Calculated properties

orthorhombic niobium oxide phosphate [Pnma, orthorhombic] by HSE06 -> clamped-ion dielectric permittivity ε(∞) 3.52, index of refraction (n) 1.88, double refraction 0.096, normal-incidence reflectance below the band gap 0.093, electronic polarizability volume 11.2 Å³ per formula unit